Calculated properties

Within DFT (r2SCAN), Tc2CaGe2 [C2/m] is found to have a highest magnetic moment on any atom of 0.45 μ_B, a saturation magnetisation μ_0M_s of 0.00 T and a magnitude of the spin polarization at the Fermi level of 0.00 %.

Within DFT (r2SCAN), Bi4PtPd2 [R-3m] is found to have a bulk modulus K of 94 GPa.

Within r2SCAN+rVV10, Ti2CBi [R-3m] is found to have a D_calc of 8.25 g/cc, an energy above the lowest-energy combination of other phases of 64 meV/atom, a cohesive energy of 5.65 eV/atom and a total DOS at the Fermi energy of 0.71 per eV per atom.

Within r2SCAN+U, MnMgO2 [R-3m] is found to have an electron DOS mass m_de of 0.34 m_0, an effective DOS N_c (T = 300 K) of 5.1e+18 per cm³, a spacing of the two lowest conduction bands in the spin channel of the CBM of 1.37 eV, an effective mass of holes of 2.4 m_0, a valence band DOS mass of 4.3 m_0 and an effective density of states in the valence band at 300 K of 2.2e+20 per cm³.